Computed values

* HgCP2 (space group P21/c): r2SCAN+rVV10 unit cell volume (Z = 4) 361.4 Å³
* GaAlTi₄ (space group Cmmm): LDA volume of the unit cell 186.7 Å³, number of atoms in the cell 12
* SrBa₂SeO₆ (space group Fm-3m): r2SCAN conventional cell volume (40 atoms) 588.1 Å³, volume per atom 14.70 Å³
* BeCd3Te3Se (space group R3m): MACE-MPA-0+D3(BJ) (machine-learned potential) unit cell volume (hexagonal axes) 711.0 Å³, number of formula units Z 3, volume per atom 29.63 Å³
* CuPt-ordered Ga₂AsP: r2SCAN conventional cell volume (hexagonal axes) 257.6 Å³, number of formula units Z 3
* nordenskiöldine (CaB₂SnO₆): optB88-vdW unit-cell volume (hexagonal axes) 338.8 Å³, number of formula units Z 3
* NaZrAsSe (space group R3m): HSE06 conventional cell volume (hexagonal axes) 278.9 Å³, number of formula units Z 3
* Cr₂GeC (space group R-3m): r2SCAN unit cell volume (hexagonal axes, 12 atoms) 145.0 Å³